Within r2SCAN+D3(BJ)-ATM, SrCdO2 (P4/mmm, no. 123) is found to have a unit cell volume of 59.73 Å³ and a number of formula units Z of 1.
K2PaV2O7 (C2/m, no. 12) was studied in r2SCAN+U, where its unit cell volume (24 atoms) equals 409.4 Å³.
Within HSE06, Ba2Al3GaO8 (P3) is found to have a unit cell volume of 212.5 Å³ and a number of atoms in the cell of 14.
Within GFN1-xTB (tight binding), SbGa3P4 (P3m1, no. 156) is found to have a unit cell volume (8 atoms) of 188.7 Å³.
AgAuI2 (P3m1) was studied in PET-OMat-S+D3(BJ) (machine-learned potential), where its unit cell volume (Z = 2) equals 243.3 Å³ and its volume per atom equals 30.41 Å³.
Hf3Ti3CoTe2 (P-62m, no. 189) was studied in r2SCAN, where its unit cell volume equals 168.6 Å³ and its number of atoms in the cell equals 9.
Within HSE06, Ba3Ga2O6 (I4/mmm, no. 139) is found to have a unit cell volume of 338.1 Å³ and a number of formula units Z of 2.
HgGa4P4Te (R3m, no. 160) was studied in r2SCAN+rVV10, where its unit cell volume (hexagonal axes) equals 671.0 Å³, its number of atoms in the cell equals 30 and its volume per atom equals 22.37 Å³.